[DFT-r2SCAN] monoclinic CaMgB6O8(OH)6·3H2O in P2/c, #13: electron density of states mass = 0.59 m_e, effective density of conduction states at 300 K = 1.1e+19 per cm³, distance to the next conduction band = 1.01 eV, hole mass = 4.6 m_e, hole density of states mass = 3.9 m_e, effective density of valence states at 300 K = 1.9e+20 per cm³
[r2SCAN+rVV10] C2H8CuMoN2O4 in P21/c: electrons per atom (filled shells, Mo 4d) = 3.5, band centre from the valence band top (filled shells, Mo 4d) = -4.63 eV, electrons per atom (filled shells, C 2p) = 2.9, band centre from the valence band top (filled shells, C 2p) = -5.73 eV, electrons per atom (filled shells, O 2p) = 4.8, band centre from the valence band top (filled shells, O 2p) = -3.10 eV
[r2SCAN+rVV10] orthorhombic SrPdSb2 in Cmcm, #63, (001)-oriented surface, top layer SrPdSb2, then SrPdSb2: outer atoms move out from slab middle (Sr) = -0.25 Å, outer atoms move out from slab middle (Pd) = -0.35 Å
[DFT-PBEsol] trigonal MgCdZn4Te6 in P3m1, #156: lowest optical phonon at the zone centre (negative if imaginary) = 20.70 cm⁻¹
[HSE06 with r2SCAN's spin-orbit shift] MgCl2/HfS2 vdW heterojunction: calculated lower sheet's gap = 2.01 eV, calculated upper sheet's gap = 7.44 eV
[r2SCAN+rVV10] GeSeS in Fdd2, #43, random substitutional alloy: mean nearest neighbour distances (Ge–Se) = 2.36 Å, mean nearest neighbour distances (Ge–S) = 2.23 Å
[DFT-r2SCAN] monoclinic Nb7P4 in C2/m, #12, (31-3)-oriented surface: work function = 4.11 eV
[r2SCAN+U+rVV10] CsPbCo2Br8 in R-3: magnetic moment = 0.44 μB/atom